Computed values

* magnesium cobalt nickel silicide (Mg4CoNi3Si4) (space group P-42m): r²SCAN total magnetic moment 0.00 μB/formula unit
* As2 Cs1 Ru4 Si2 (space group P4/mmm): r²SCAN magnetic moment 0.00 μB per formula unit
* perovskite YGaO3 (space group Pnma): r²SCAN total spin moment 0.00 μB per formula unit
* cadmium beryllium selenide (CdBeSe2) (space group P4_12_12): r²SCAN+rVV10 magnetic moment per formula unit 0.00 μB
* chromium tantalum niobium carbide (Cr2TaNbC4) (space group R-3m): PBEsol (remark: another spin order may be lower) magnetic moment per formula unit 3.09 μB
* elpasolite K2NaCrF6: r²SCAN+U magnetic moment 3.0 μB/formula unit
* rubidium mercury palladium bromide (Rb2Hg2PdBr8) (space group C2/m): PBE magnetic moment 0.00 μB/formula unit
* ThZn2 intermetallic (space group P6_3/mmc): r²SCAN net magnetic moment 0.00 μB/formula unit
* Al2WMoO4Cl8 (space group C2/m): r²SCAN+U+rVV10 magnetic moment 0.00 μB/formula unit
* manganese scandium sulfide (Mn2Sc2S5) (space group Cm): r²SCAN+rVV10 total magnetic moment 0.00 μB per formula unit
* FeCo5Li2 intermetallic (space group I4/mmm): PBEsol (remark: another spin order may be lower) net moment 10.02 μB/formula unit
* Cs2PaBr5F (space group I4mm): r²SCAN+rVV10 net magnetic moment per formula unit 1.00 μB
* cubic perovskite KUO3: HSE06 (remark: other calculations of this phase find no net moment) magnetic moment 1.0 μB/formula unit
* Cu2 Ge3 O8 (space group C2/m): r²SCAN+U magnetic moment 0.00 μB/formula unit
* Y2Ni2In intermetallic (space group P4/mbm): r²SCAN total magnetic moment 0.00 μB/formula unit
* Na2RuI6 (space group R-3): rVV10+SOC (remark: another spin order may be lower) net moment 1.75 μB/formula unit
* manganese gold bromide (MnAu2Br6) (space group C2/c): r²SCAN+U+rVV10 magnetic moment 4.07 μB per formula unit
* Fe2PtNi9 intermetallic (space group P4/mmm): PBE (remark: another spin order may be lower) magnetic moment 11.60 μB/formula unit
* potassium tantalum telluride (K3TaTe4) (space group Pnma): r²SCAN+rVV10 net moment per formula unit 0.00 μB
* scandium tin iodide (Sc2SnI2) (space group R-3m): r²SCAN magnetic moment 0.00 μB per formula unit
* Nb4AlC3 (space group P63/mmc): r²SCAN total spin moment 0.00 μB per formula unit
* LiSr3AlSb2Se2 (space group R3m): r²SCAN+rVV10 net magnetic moment per formula unit 0.00 μB
* yttrium cobalt phosphide (Y2CoP) (space group Amm2): r²SCAN total spin moment 0.00 μB per formula unit
* gadolinium silver oxide (GdAgO2) (space group R-3m): HSE06 (remark: other calculations of this phase find no net moment) magnetic moment per formula unit 7.0 μB
* LaSI (space group P4/nmm): r²SCAN+D4 total magnetic moment 0.00 μB/formula unit
* palladium chloride (PdCl2) (space group C2/m): PBE net moment 0.00 μB/formula unit
* Ba3La4O9 (space group R3): r²SCAN net magnetic moment 0.00 μB per formula unit
* tantalum molybdenum carbide (Ta2MoC3) (space group C2/m): r²SCAN net magnetic moment 0.00 μB per formula unit
* Ag5 Sb1 Se4 (space group Cmc2_1): r²SCAN+rVV10 total spin moment 0.00 μB/formula unit
* cerium thorium silicide (CeThSi4) (space group P6/mmm): PBE magnetic moment 0.00 μB per formula unit
* MnCoZn2 (space group P4/mmm): r²SCAN-L (remark: another spin order may be lower) net moment 4.61 μB/formula unit
* cesium bismuth neptunium oxide (Cs2BiNpO6) (space group Fm-3m): r²SCAN net magnetic moment 0.00 μB/formula unit